Simulation summary

CoGa₄RhSc₂ (Amm2) / SG4 / volume of the conventional unit cell (16 atoms): 251.1 Å³
TaCoB (Pnma) / r²SCAN / volume of the conventional unit cell: 129.1 Å³ / number of formula units Z: 4 / volume per atom: 10.76 Å³
ScZrSi2P2 (P4mm) / r²SCAN / volume of the conventional unit cell: 103.8 Å³ / number of atoms in the cell: 6
BaMg₂O₃ (P-3m1) / SevenNet-l3i5 (machine-learned potential) / volume of the conventional unit cell (6 atoms): 78.77 Å³
Ni2Fe3 (Immm) / GGA-PBEsol / volume of the conventional unit cell (10 atoms): 108.6 Å³ / volume per atom: 10.86 Å³
Te₅Y₂ (Cmcm) / r²SCAN+rVV10 / volume of the conventional unit cell: 830.5 Å³ / number of formula units Z: 4
O₈Ti₂VZr (Cm) / PET-OMat-S+D3(BJ) (machine-learned potential) / volume of the conventional unit cell (Z = 2): 305.4 Å³ / volume per atom: 12.72 Å³
PdPtSn₄ (P4/mmm) / WC / volume of the conventional unit cell: 135.0 Å³ / number of atoms in the cell: 6 / volume per atom: 22.50 Å³
Al₃NiO₆ (P1) / r²SCAN / volume of the conventional unit cell (Z = 1): 86.60 Å³
Ba₂MnO₆Zr (Fm-3m) / LDA+U (remark: not the ground state) / volume of the conventional unit cell: 507.4 Å³ / number of atoms in the cell: 40 / volume per atom: 12.68 Å³
Fe₇O₁₂Si₂ (C2/c) / MACE-MPA-0 (machine-learned potential) (remark: doubtful) / volume of the conventional unit cell (84 atoms): 904.2 Å³ / volume per atom: 10.76 Å³
SrHBr (P4/nmm) / r²SCAN+rVV10 / volume of the conventional unit cell (Z = 2): 128.0 Å³ / volume per atom: 21.34 Å³